TaFeRhAl (space group F-43m) by r2SCAN + SOC → Fe orbital moment for magnetization along the a axis 0.034 Bohr magnetons
Ba2YCu2CoO7 (space group Pmmm) by r2SCAN + SOC → m_orb(Cu) for M ∥ b 0.020 Bohr magnetons, m_orb(Co) for M ∥ b 0.097 Bohr magnetons, Cu orbital moment for magnetization along the c axis 0.064 Bohr magnetons, Co orbital moment for magnetization along the c axis 0.093 Bohr magnetons
CoRhGa2 (space group Fm-3m) by r2SCAN + SOC → Co orbital moment for magnetization along the c axis 0.031 Bohr magnetons
TaCoRhPd (space group Pmmm) by r2SCAN + SOC → m_orb(Ta) for M ∥ b -0.007 Bohr magnetons, m_orb(Co) for M ∥ b 0.083 Bohr magnetons, Co orbital moment for magnetization along the c axis 0.055 Bohr magnetons
MnRuIr2 (space group P4/mmm) by r2SCAN + SOC → Mn orbital moment for magnetization along the c axis 0.050 Bohr magnetons, Mn orbital moment for magnetization along the a axis 0.070 Bohr magnetons
Co4Ni5 (space group I4/mmm) by r2SCAN + SOC → Co orbital moment for magnetization along the c axis 0.074 Bohr magnetons, Co orbital moment for magnetization along the a axis 0.074 Bohr magnetons
Rb2LiCrCl6 (space group P-3m1) by r2SCAN + SOC → m_orb(Cr) for M ∥ [110] -0.017 Bohr magnetons, m_orb(Cr) for M ∥ [1 −1 0] -0.017 Bohr magnetons
Fe2AlSi (space group Pm-3m) by r2SCAN + SOC → Fe orbital moment for magnetization along the a axis 0.014 Bohr magnetons
HfTiMnIn (space group P4mm) by r2SCAN + SOC → Ti orbital moment for magnetization along the c axis -0.009 Bohr magnetons
W2CrFe3 (space group R-3m) by r2SCAN + SOC → Fe orbital moment for magnetization along the c axis 0.101 Bohr magnetons, Fe orbital moment for magnetization along the a axis 0.105 Bohr magnetons
Fe5Ni5Cu2 (space group C2/m) by r2SCAN + SOC → m_orb(Cu) for M ∥ b 0.006 Bohr magnetons
NbNi5Pt2 (space group Pbam) by r2SCAN + SOC → m_orb(Nb) for M ∥ b -0.006 Bohr magnetons, Nb orbital moment for magnetization along the a axis 0.001 Bohr magnetons
InCrAsO6 (space group P42nm) by r2SCAN + SOC → Cr orbital moment for magnetization along the c axis -0.028 Bohr magnetons, Cr orbital moment for magnetization along the a axis -0.033 Bohr magnetons
Fe2CoAl (space group Immm) by r2SCAN + SOC → m_orb(Co) for M ∥ b 0.063 Bohr magnetons, Co orbital moment for magnetization along the c axis 0.045 Bohr magnetons
CoNi6Zn (space group P4/mmm) by r2SCAN + SOC → Co orbital moment for magnetization along the c axis 0.071 Bohr magnetons, Co orbital moment for magnetization along the a axis 0.074 Bohr magnetons
RbFeTe2 (space group C2/c) by r2SCAN + SOC → m_orb(Fe) for M ∥ [201] 0.114 Bohr magnetons, m_orb(Fe) for M ∥ b 0.115 Bohr magnetons